r²SCAN+rVV10 shifted to the HSE06 gap run on K2Ca2USe6 in C2/m finished: theoretical absorption onset energy minus bandgap = 0.39 eV, direct absorption edge (α = 10 μm⁻¹) = 2.60 eV, absorption coefficient at 589 nm from direct transitions = 0.13 per μm, photovoltaic efficiency limit of a 0.5 μm film from direct optical transitions = 14.3 %
r²SCAN+U shifted to the HSE06 gap run on CaCrO3 in P-1 finished: theoretical absorption onset energy minus bandgap = 0.06 eV, direct absorption edge (α = 10 μm⁻¹) = 2.47 eV, absorption coefficient at 589 nm from direct transitions = 0.00 per μm, photovoltaic efficiency limit of a 0.5 μm film from direct optical transitions = 13.9 %
r²SCAN shifted to the HSE06 gap run on Li3NpSe4 in P2/c finished: theoretical absorption onset energy minus bandgap = 0.25 eV, direct absorption edge (α = 10 μm⁻¹) = 1.02 eV, absorption coefficient at 589 nm from direct transitions = 23 per μm, photovoltaic efficiency limit of a 0.5 μm film from direct optical transitions = 20.7 %
r²SCAN+rVV10 shifted to the HSE06 gap run on BaDy2Te4 in Pnma (remark: 4f levels left out) finished: theoretical absorption onset energy minus bandgap = 0.76 eV, direct absorption edge (α = 10 μm⁻¹) = 2.69 eV, absorption coefficient at 589 nm from direct transitions = 1.0 per μm, photovoltaic efficiency limit of a 0.5 μm film from direct optical transitions = 14.3 %
r²SCAN shifted to the HSE06 gap run on Ta2Rh2GaSb in I-42d finished: theoretical absorption onset energy minus bandgap = 0.33 eV, direct absorption edge (α = 10 μm⁻¹) = 2.26 eV, absorption coefficient at 589 nm from direct transitions = 5.1 per μm, photovoltaic efficiency limit of a 0.5 μm film from direct optical transitions = 23.0 %
r²SCAN+rVV10 shifted to the HSE06 gap run on Ba5Sb3O in I4/mcm finished: theoretical absorption onset energy minus bandgap = 0.19 eV, direct absorption edge (α = 10 μm⁻¹) = 0.81 eV, absorption coefficient at 589 nm from direct transitions = 16 per μm, photovoltaic efficiency limit of a 0.5 μm film from direct optical transitions = 12.5 %
r²SCAN+rVV10 shifted to the HSE06 gap run on zinc indium selenide in P-42m finished: theoretical absorption onset energy minus bandgap = 0.05 eV, direct absorption edge (α = 10 μm⁻¹) = 3.02 eV, absorption coefficient at 589 nm from direct transitions = 2.7 per μm, photovoltaic efficiency limit of a 0.5 μm film from direct optical transitions = 23.6 %
r²SCAN shifted to the HSE06 gap run on BiCu2AlS4 in I-42m finished: theoretical absorption onset energy minus bandgap = 0.61 eV, direct absorption edge (α = 10 μm⁻¹) = 2.54 eV, absorption coefficient at 589 nm from direct transitions = 3.4 per μm, photovoltaic efficiency limit of a 0.5 μm film from direct optical transitions = 16.3 %